Computed values

NiTeS₂ in R-3m | r²SCAN | sizes of spin moments (with spin-orbit coupling, Ni) 0.94 μB
Cu3Zn in Pmmn | r²SCAN | plasma frequency 8.49 eV | rms Fermi velocity 11.3 ×10⁵ m/s | resistivity times mean free path 7.94 ×10⁻¹⁶ Ω m² | lowest plasma frequency 7.72 eV | highest plasma frequency 9.41 eV | resistivity times mean free path along best axis 6.54 ×10⁻¹⁶ Ω m²
ordered In₀.₁₂₅Ga₀.₈₇₅As in F-43m, Ga_In defect, in the growth that favours it most | r²SCAN with HSE06 band edges (remark: Its formation energy is below zero at every Fermi level, so either the crystal takes up this defect in bulk, or a competing phase that would limit it isn't listed) | formation energy with Fermi level at valence band top (charge 0) -0.29 eV
neptunium trihydride in P-3m1 | LDA | energy of formation -0.17 eV/atom
CoIrMo₂ in I4/mmm | PET-OMat-S (machine-learned potential) | energy of formation -0.14 eV/atom
Na2SrMgBi2 in Pmc21 | r²SCAN+rVV10 | rms displacement along one axis at 298 K (Na) 0.173 Å | rms displacement along one axis at 298 K (Sr) 0.118 Å | rms displacement along one axis at 298 K (Mg) 0.127 Å | rms displacement along one axis at 298 K (Bi) 0.116 Å
niobium digermanide in P6₄22, W_Nb defect, 1 in 9 | OFR2 | density of states within about 0.4 eV of the Fermi level 0.349 states/eV per atom
L12 Pd₃Pu | r²SCAN | lowest plasmon 9.39 eV | sunlight absorbed by an opaque piece 54 % | daylight through a 10 nm film 23 % | mean interband ε2 from 800 to 2500 nm 7.5
Mn₂NbO₇P in Cm | r²SCAN+U | Neel temperature 14 K | mean field temperature 29 K | Curie Weiss temperature -20 K | magnon bandwidth 4.0 meV | fastest magnon speed 0.87 km/s | slowest magnon speed 0.47 km/s
HfBaBr₆ in C2/m | r²SCAN+rVV10 | hole density of states mass 3.8 m_e | effective density of valence states at 300 K 1.9e+20 per cm³ | distance to the next valence band 0.02 eV
ZnSnAsP in I212121 | HSE | theoretical band gap 1.14 eV
GaAu₂Sc₂ in P4/mbm | r²SCAN | unscreened plasma energy of free electrons 4.23 eV | least unscreened plasma energy over polarisations 3.07 eV | lowest plasmon 12.60 eV | plasmonic quality −ε1/ε2 at 633 nm 0.10 | sunlight absorbed by an opaque piece 37 % | daylight through a 10 nm film 24 %
ScBa₂O₃F in I4mm, N_O defect, site 2a at 0 0 0.48 | r²SCAN with HSE06 band edges | zero phonon line (electron capture at charge 0) 2.71 eV | relaxation energy (electron capture at charge 0) 0.93 eV | mean phonon energy (electron capture at charge 0) 44 meV | lower bound on the Huang Rhys factor (electron capture at charge 0) 21.0 | emission peak if radiative (electron capture at charge 0) 1.77 eV
RhPt₂Si(0 1 0) slab in Cmcm | r²SCAN | work function 5.17 eV
ordered AgAlSe₀.₅S₁.₅ in C2, CB electrons | r²SCAN with spin–orbit coupling | Seebeck coefficient at 600 K (doping 1e+18 per cm³) -394 μV/K | Seebeck coefficient at 600 K (doping 1e+19 per cm³) -205 μV/K | Seebeck coefficient at 600 K (doping 1e+20 per cm³) -67 μV/K
calcium nitride chloride in R-3m, at 300 K | r²SCAN | median free path (heat carriers) 14 nm | median speed (heat carriers) 3.3 km/s | median lifetime (heat carriers) 4.3 ps
CaY3Pd4 in P4/mmm | r²SCAN | unscreened plasma energy of free electrons 5.77 eV | least unscreened plasma energy over polarisations 5.71 eV | lowest plasmon 10.24 eV | plasmonic quality −ε1/ε2 at 633 nm 0.96 | sunlight absorbed by an opaque piece 38 % | daylight through a 10 nm film 50 %
amorphous Si₀.₈₇Al₀.₁₃O₀.₃₃₇N₁.₀₆₆ | r²SCAN+rVV10 (remark: a learned potential made the glass) | mean Born charge (Al) 2.75 e | mean Born charge (N) -2.37 e | mean Born charge (O) -2.00 e | mean Born charge (Si) 3.27 e
L10 FeNi in P4/mmm | LDA | density of states within about 0.4 eV of the Fermi level 1.069 states/eV per atom | spin polarisation near the Fermi level 1.36 % | largest spin moment on one atom 2.261 μB; vs expt.: Fe0.5Ni0.5 (alloy, Fm-3m): ordered moment = 2.54 μB (single crystal, for Fe, 300 K, disordered, neutron scattering)
rock salt strontium oxide in Fm-3m, Bi_Sr defect, 1 in 16 | DD-r²SCANH (remark: doubtful) | net spin moment of the cell 0.250 μB | largest spin moment on one atom 0.072 μB
Ga₂ZnGeN₄ in I-42m, at 300 K | r²SCAN | lattice thermal conductivity (a) 85 W/(m K) | lattice thermal conductivity (b) 85 W/(m K) | lattice thermal conductivity (c) 89 W/(m K)
U₃NaCs₃Se₈ in R-3m | r²SCAN+rVV10 | field gradient Vzz (Cs) -11.5 ×10²¹ V/m² | field gradient's asymmetry (Cs) 0.74 | quadrupole coupling size (Cs) 0.953 MHz | highest NQR line (Cs) 0.192 MHz | field gradient Vzz (Na) 0.31 ×10²¹ V/m² | field gradient's asymmetry (Na) 0.00
TaNi₂LuO₆ in R3 | r²SCAN | shear modulus (Hill average) 74.83 GPa | Young's modulus (Hill average) 197.1 GPa | elastic constant C11 284.4 GPa | elastic constant C12 141.3 GPa | elastic constant C13 129.0 GPa
tetragonal Pd₄Se(100)/monoclinic SrBiO₃(011) interface | r²SCAN+rVV10 (remark: this method failed a lab check: work of separation) | work of separation 1.52 J/m²